r²SCAN predicts that amorphous Co60B28Ni12 (remark: a learned potential made the glass; this method failed its lab check) has a vibrational thermal conductivity κ_vib (300 K) of 0.93 W/mK.
r²SCAN predicts that amorphous Fe₅₇Co₂₁Ta₁₂Mo₁₀ (remark: a learned potential made the glass; this method failed its lab check) has a vibrational thermal conductivity κ_vib (300 K) of 0.69 W/mK.
r²SCAN gives amorphous Co₆₅Fe₂₂Nb₁₃ (remark: a learned potential made the glass; some cells are partly ordered; this method failed its lab check) a vibrational thermal conductivity κ_vib (300 K) of 0.93 W/mK.
r²SCAN predicts that amorphous Co77Ta12B11 (remark: a learned potential made the glass; this method failed its lab check) has a vibrational thermal conductivity κ_vib (300 K) of 0.77 W/mK.